InSc₂N₃ (P-3m1, trigonal); LDA; unit cell volume (6 atoms): 68.29 Å³
WHfSi₂C₄ (P3m1, trigonal); r2SCAN; unit cell volume (8 atoms): 98.17 Å³; volume per atom: 12.27 Å³
HfGa₄O₈ (C2/m, monoclinic); PBE; unit cell volume: 317.5 Å³; number of formula units Z: 2; volume per atom: 12.21 Å³
In2Ga4P5As (Cm); PBEsol; unit cell volume: 532.3 Å³; number of atoms in the cell: 24